DFT results

| compound | space group | method | result |
|---|---|---|---|
| NiCd2 | Cmcm | r2SCAN meta-GGA | volume of the conventional unit cell 210.2 Å³; number of formula units Z 4 |
| BiLaNi2O6 | Pmc2_1 | r²SCAN+U | volume of the conventional unit cell (20 atoms) 228.2 Å³ |
| Ga3AlAs2Bi2 | P3m1 | PET-MAD-S 1.6 (machine-learned potential) | volume of the conventional unit cell 218.5 Å³; number of formula units Z 1 |
| BaCeO8P2 | C2/m | r²SCAN+rVV10 | volume of the conventional unit cell (24 atoms) 362.4 Å³ |
| Ni7Pd2PtRu2 | I4mm | PET-OMat-S (machine-learned potential) | volume of the conventional unit cell 300.2 Å³; number of formula units Z 2 |
| AgInSnTe2Se2 | P1 | MACE-MPA-0+D3(BJ) (machine-learned potential) | volume of the conventional unit cell 213.1 Å³; number of atoms in the cell 7 |
| C32CaNi7O32 | R3 | r²SCAN+rVV10 | volume of the conventional unit cell (hexagonal axes, 216 atoms) 3460 Å³ |
| Ba2HfO6Ti | Pmm2 | DFT (PBEsol) | volume of the conventional unit cell (10 atoms) 137.0 Å³; volume per atom 13.70 Å³ |
| PbSSeSn | Cm | DFT (PBE) | volume of the conventional unit cell (Z = 2) 218.4 Å³; volume per atom 27.30 Å³ |
| P12PrRu4 | Im-3 | rVV10 | volume of the conventional unit cell 549.1 Å³; number of formula units Z 2 |
| Ca4CrFe3O10 | P2_1/c | r²SCAN+U | volume of the conventional unit cell (36 atoms) 443.2 Å³ |
| Ag2Se4W | I-42m | vdW-DF-cx | volume of the conventional unit cell (14 atoms) 362.5 Å³; volume per atom 25.89 Å³ |
| AlCoN2Ti4 | P-6m2 | DFT (PBEsol) | volume of the conventional unit cell (8 atoms) 96.48 Å³ |
| ordered Ge0.25Si0.75 | P3m1 | DFT-LDA | volume of the conventional unit cell 81.74 Å³; number of atoms in the cell 4 |
| AgInSnTa | Pmmm | DFT (PBEsol) | volume of the conventional unit cell 77.01 Å³; number of atoms in the cell 4; volume per atom 19.25 Å³ |
| AsBaPd | P-6m2 | r²SCAN-L | volume of the conventional unit cell 79.11 Å³; number of formula units Z 1 |
| ordered Si0.5Ge0.125Sn0.375 | P2 | r²SCAN+SOC | volume of the conventional unit cell (8 atoms) 204.1 Å³ |
| ZrTiNi2Ge2 | P-4m2 | r2SCAN meta-GGA | volume of the conventional unit cell 94.80 Å³; number of formula units Z 1 |
| IrLi2Sb | F-43m | rev-vdW-DF2 | volume of the conventional unit cell (Z = 4) 249.2 Å³; volume per atom 15.58 Å³ |
| GaLaSe2 | P2_1 | r2SCAN meta-GGA | volume of the conventional unit cell (Z = 2) 202.2 Å³ |
| Ge3Ni5Pd | Amm2 | MACE-MPA-0 (machine-learned potential) | volume of the conventional unit cell (Z = 2) 226.1 Å³ |
| BiCd2PSe6 | Cmc2_1 | DFT (PBEsol) | volume of the conventional unit cell 1083 Å³; number of atoms in the cell 40 |
| NbO4Ti | I-4m2 | DFT (PBE) | volume of the conventional unit cell 151.3 Å³; number of formula units Z 2; volume per atom 12.60 Å³ |
| Cs3RbLi3Te3 | P4/nmm | r²SCAN+rVV10 | volume of the conventional unit cell 784.4 Å³; number of formula units Z 2 |